According to HSE06+D3(BJ), orthorhombic InGaSe<sub>3</sub> (Cmc2<sub>1</sub>) has a unit cell volume of 490.4 Å³, a number of formula units Z of 4 and a volume per atom of 24.52 Å³.

At the PBE level, hexagonal Sm<sub>2</sub>Fe<sub>3</sub>Ge (P6<sub>3</sub>/mmc) shows a unit cell volume (Z = 2) of 207.5 Å³.

At the GFN1-xTB (tight binding) level, r-BN (R3m) shows a unit cell volume (hexagonal axes) of 55.47 Å³, a number of atoms in the cell of 6 and a volume per atom of 9.246 Å³.

According to MACE-MPA-0 (machine-learned potential), TaNb3O8 (C2/m) has a unit cell volume of 292.4 Å³ and a number of atoms in the cell of 24.

According to r2SCAN, cubic PdGa (Pm-3m) has a unit cell volume (2 atoms) of 29.16 Å³.

According to SevenNet-l3i5 (machine-learned potential), rhombohedral SnB<sub>2</sub>TiSe<sub>6</sub> (R-3) has a unit cell volume (hexagonal axes, Z = 3) of 733.7 Å³.

At the r2SCAN level, orthorhombic AgIn(SeO<sub>3</sub>)<sub>2</sub> (Pnma) shows a unit cell volume of 583.2 Å³ and a number of atoms in the cell of 40.

According to MACE-MPA-0 (machine-learned potential), trigonal Ti<sub>9</sub>Hg<sub>3</sub>CN<sub>2</sub> (P-3m1) has a unit cell volume (Z = 1) of 218.7 Å³ and a volume per atom of 14.58 Å³.

At the MS2 level, hexagonal perovskite Ba<sub>5</sub>Nb<sub>4</sub>O<sub>15</sub> shows a unit cell volume of 343.2 Å³ and a number of formula units Z of 1.

According to SevenNet-l3i5 (machine-learned potential), cubic PtSi<sub>2</sub> (Fm-3m) has a unit cell volume (Z = 4) of 193.8 Å³.

According to r2SCAN, tetragonal Mg<sub>5</sub>Ni<sub>4</sub>Cu (P4/mmm) has a unit cell volume of 139.9 Å³ and a number of atoms in the cell of 10.

According to r2SCAN, rhombohedral SrMo<sub>6</sub>Se<sub>2</sub>S<sub>6</sub> (R-3) has a unit cell volume (hexagonal axes, Z = 3) of 897.3 Å³.

At the LDA level, trigonal CdZn<sub>2</sub>Se<sub>3</sub> (P3m1) shows a unit cell volume of 286.8 Å³ and a number of formula units Z of 2.

At the PBEsol level, trigonal HfSi<sub>7</sub>C<sub>8</sub> (P3m1) shows a unit cell volume of 175.3 Å³ and a number of formula units Z of 1.

At the r2SCAN level, orthorhombic Pb<sub>2</sub>CuPuS<sub>5</sub> (Cmc2<sub>1</sub>) shows a unit cell volume of 846.7 Å³, a number of formula units Z of 4 and a volume per atom of 23.52 Å³.

At the r²SCAN+D4 level, triclinic PaXeF<sub>7</sub> (P1) shows a unit cell volume of 156.2 Å³ and a number of formula units Z of 1.

According to PBE, orthorhombic Sn<sub>2</sub>FeNbO<sub>6</sub> (Pmm2) has a unit cell volume of 144.4 Å³ and a number of atoms in the cell of 10.

According to optB88-vdW, rhombohedral Mg<sub>2</sub>Zn<sub>5</sub>Se<sub>2</sub>Te<sub>5</sub> (R3m) has a unit cell volume (hexagonal axes) of 1230 Å³ and a number of atoms in the cell of 42.

According to PBEsol, orthorhombic ScNi<sub>2</sub>Cu<sub>2</sub>Zn (Cmmm) has a unit cell volume (Z = 2) of 159.1 Å³ and a volume per atom of 13.26 Å³.

According to LDA, hexagonal TaB<sub>2</sub> has a unit cell volume (Z = 1) of 26.51 Å³ and a volume per atom of 8.838 Å³.

At the r2SCAN level, tetragonal Sr<sub>2</sub>ScPt<sub>3</sub>As<sub>4</sub> (P-4m2) shows a unit cell volume of 207.9 Å³ and a number of atoms in the cell of 10.

According to rigid-ion Morse (force field), monoclinic GeSiO<sub>4</sub> (C2) has a unit cell volume of 423.6 Å³ and a number of formula units Z of 4.

According to r²SCAN+rVV10, tetragonal ScTe<sub>4</sub> (P4/mcc) has a unit cell volume (Z = 2) of 311.9 Å³.

At the HSE06 level, trigonal LaAuSbH (P3m1) shows a unit cell volume of 83.39 Å³, a number of formula units Z of 1 and a volume per atom of 20.85 Å³.

According to r²SCAN+rVV10, Sn5Po6 (C2/m) has a unit cell volume (22 atoms) of 752.4 Å³ and a volume per atom of 34.20 Å³.

At the SevenNet-l3i5 (machine-learned potential) level, monoclinic Rb<sub>4</sub>PdPtSe<sub>4</sub> (C2/m) shows a unit cell volume of 612.4 Å³, a number of atoms in the cell of 20 and a volume per atom of 30.62 Å³.

According to r2SCAN, monoclinic RbBa<sub>2</sub>Nb<sub>3</sub>O<sub>10</sub> (Cm) has a unit cell volume of 479.4 Å³ and a number of atoms in the cell of 32.

At the HSE06 level, monoclinic CrVO<sub>4</sub> (Cc) shows a unit cell volume (24 atoms) of 242.4 Å³.

According to r2SCAN, triclinic LiSrCuCl<sub>3</sub>F<sub>3</sub> (P1) (remark: not the ground state) has a unit cell volume of 156.4 Å³, a number of atoms in the cell of 9 and a volume per atom of 17.37 Å³.

At the AM05 level, tetragonal NiZnGa (P4<sub>2</sub>/mmc) shows a unit cell volume of 87.55 Å³ and a number of formula units Z of 2.

At the r2SCAN level, tetragonal La<sub>2</sub>S<sub>3</sub> (I-42d) shows a unit cell volume (80 atoms) of 2023 Å³.

At the r2SCAN level, intermetallic NdPd6Au5 (Immm, no. 71) shows a unit cell volume of 410.9 Å³ and a number of atoms in the cell of 24.